Calculated properties

Pb₂TeSe (#123); PBEsol (remark: doubtful: the cell and its end members may not have kept one structure); energy of mixing from PbSe and PbTe in the Fm-3m structure: 32.39 meV/atom